Calculated properties

1. PdPtAu (No. 63): r2SCAN meta-GGA cell volume (Z = 4) 190.3 Å³, volume per atom 15.86 Å³
2. Ga₃Al₃Sb₃Bi₂As (No. 8): DFT (PBE) cell volume 717.7 Å³, number of formula units Z 2
3. HfNbNi₂Si₄ (No. 99): r2SCAN meta-GGA cell volume (8 atoms) 114.0 Å³
4. MnFeCo₃Pd₃ (No. 99): MACE-MPA-0 (machine-learned potential) cell volume 106.8 Å³, number of atoms in the cell 8
5. ScNi2Si3 (I4/mmm): r2SCAN meta-GGA cell volume (24 atoms) 372.7 Å³
6. HfTiSn₂S₈ (No. 12): DFT (PBE) cell volume 558.4 Å³, number of formula units Z 2
7. NbAu₂ (No. 139): OFR2 cell volume 102.6 Å³, number of atoms in the cell 6
8. SrYAl₃Ga (No. 160): r2SCAN meta-GGA cell volume (hexagonal axes) 384.1 Å³, number of atoms in the cell 18
9. Cu7Ag2 (P-31m): EAM (force field) cell volume 119.0 Å³, number of atoms in the cell 9
10. Zn₃BN₃ (No. 155): r2SCAN meta-GGA cell volume (hexagonal axes) 243.0 Å³, number of atoms in the cell 21, volume per atom 11.57 Å³
11. ordered Hf₂ZrSi₀.₅Ge₀.₅O₈ (No. 115): PET-OMat-S (machine-learned potential) cell volume (24 atoms) 298.8 Å³
12. Cd2Zn2SeTe3 (P-4m2): MACE-MPA-0 (machine-learned potential) cell volume 251.5 Å³, number of formula units Z 1, volume per atom 31.44 Å³
13. Li₂MgZnH₆ (No. 146): r2SCAN meta-GGA cell volume (hexagonal axes) 265.6 Å³, number of formula units Z 3
14. BaAl2Ge2 (Fmmm): SOGGA11 (remark: doubtful: it relaxed to a cell whose proportions differ from the given one's by over 8%) cell volume 498.5 Å³, number of formula units Z 4
15. V₂AlB₆ (No. 65): DFT (PBE) cell volume (18 atoms) 144.4 Å³
16. BaCaSe2O6 (R-3): DFT (PBEsol) cell volume (hexagonal axes) 494.6 Å³, number of formula units Z 3
17. Al6P5Sb (C2): DFT (PBEsol) cell volume (Z = 2) 520.7 Å³
18. MgGaAlO₄ (No. 74): r2SCAN meta-GGA cell volume (28 atoms) 269.9 Å³
19. NiCoSi₂ (No. 123): DFT (PBE) cell volume 44.06 Å³, number of atoms in the cell 4
20. LaGeAl (P63/mmc): rVV10 cell volume 145.1 Å³, number of formula units Z 2
21. AuZn (No. 194): DFT (PBEsol) cell volume 72.28 Å³, number of atoms in the cell 4
22. SrCrB₃O₇ (No. 67): PBE+U cell volume 450.7 Å³, number of formula units Z 4
23. ScZrRuRh (No. 99): vdW-DF3-opt2 cell volume 67.25 Å³, number of atoms in the cell 4
24. ordered GaP₀.₅As₀.₂₅Sb₀.₂₅ (No. 121): PET-OMAD-S (machine-learned potential) cell volume (16 atoms) 362.0 Å³, volume per atom 22.63 Å³
25. Ta3Hg (Pm-3n): r2SCAN-L cell volume 148.4 Å³, number of formula units Z 2, volume per atom 18.55 Å³
26. cubic BaSnO₃: DFT (PBEsol) cell volume 70.70 Å³, number of formula units Z 1, volume per atom 14.14 Å³
27. EuB₂C₂ (No. 140): r2SCAN meta-GGA cell volume (20 atoms) 222.6 Å³
28. paralammerite (Cu₃(AsO₄)₂): r2SCAN+U cell volume 619.8 Å³, number of atoms in the cell 52, volume per atom 11.92 Å³
29. ScZrZn (P4/nmm): optB86b-vdW cell volume (Z = 2) 120.8 Å³
30. Au2Cu3 (R-3m): r2SCAN meta-GGA cell volume (hexagonal axes) 214.6 Å³, number of formula units Z 3, volume per atom 14.31 Å³
31. Hf₂NbSe₆ (No. 12): r2SCAN+rVV10 cell volume (18 atoms) 444.1 Å³
32. ordered In₀.₈Ga₀.₂N (No. 44): PET-OMAD-S (machine-learned potential) cell volume (20 atoms) 292.6 Å³